Simulation summary

compound; symmetry; theory; result
Ba2Rh4CdGa; P-3m1; r²SCAN+rVV10; unit cell volume (8 atoms) 194.8 Å³
trigonal SnF₂O₃S₂; No. 152; r²SCAN+D3(BJ); "unit cell volume 364.7 Å³; number of formula units Z 3"
tetragonal Pt₄Zn₃Nb; No. 139; r²SCAN; "cell volume V 239.0 Å³; number of formula units Z 2"
monoclinic Gd₄O₄SeS; No. 10; GGA-PBE; unit cell volume (Z = 1) 178.1 Å³
tetragonal Os₄SrB₄; No. 86; GGA-PBE; "unit cell volume (18 atoms) 234.9 Å³; volume per atom 13.05 Å³"
PdTe; Fm-3m; r²SCAN; volume of the unit cell (Z = 4) 172.9 Å³
tetragonal Nb₄C₂N; No. 139; r²SCAN; "cell volume (Z = 2) 173.5 Å³; volume per atom 12.39 Å³"
monoclinic Sc₃GeN₂; No. 12; r²SCAN; "conventional cell volume 364.6 Å³; number of formula units Z 4; volume per atom 15.19 Å³"
monoclinic Sc₂YCs₃Te₆; No. 12; r²SCAN+rVV10; "conventional cell volume 878.4 Å³; number of formula units Z 2"
BiAsOS2; P4/nmm; BEEF-vdW; "volume of the conventional unit cell 200.2 Å³; number of formula units Z 2"
hexagonal Ni₃Mn; No. 194; r²SCAN; volume of the conventional unit cell (Z = 2) 90.08 Å³
orthorhombic AgNiCa; No. 74; r²SCAN; "volume of the unit cell (Z = 4) 219.5 Å³; volume per atom 18.29 Å³"
rhombohedral SnCuO₃; No. 148; LDA; "unit cell volume (hexagonal axes) 327.5 Å³; number of formula units Z 6"
GeS2; P42/nmc; r²SCAN+D4; "unit cell volume 134.1 Å³; number of atoms in the cell 6; volume per atom 22.35 Å³"
orthorhombic Bi₃CsSe₅; No. 62; PBE+D3; "conventional cell volume 1158 Å³; number of atoms in the cell 36; volume per atom 32.17 Å³"
rhombohedral LuLaO₃; No. 148; r²SCAN; "volume of the unit cell (hexagonal axes) 466.3 Å³; number of formula units Z 6"